Calculated properties

Ti6InBi [Amm2]
functional: DFT (r2SCAN)
calculated band gap: 0.00 eV

BaPdO3 [P63mc]
functional: r2SCAN+SOC
relaxation-time-normalized electrical conductivity of the undoped crystal parallel to the a axis at 900 K: 5.8e-05 ×10¹⁸ per Ω m s
undoped conductivity σ along lattice vector c divided by scattering time τ at 900 K: 0.00027 ×10¹⁸ per Ω m s

NiTiTe4 [P21/m]
functional: r2SCAN+rVV10
theoretical density: 6.61 g/cm3
formation energy with respect to competing phases: 50 meV per atom
cohesive energy Ec: 3.79 eV per atom
N(EF): 0.51 per eV per atom

Pt2Ba5O9 [#150], neutral Ba vacancy defect, Wyckoff position 2d (1/3, 2/3, 0.25), Ba-rich conditions
functional: DFT (r2SCAN)
defect formation energy without geometry optimisation: 6.76 eV
ΔM_tot: 2 μ_B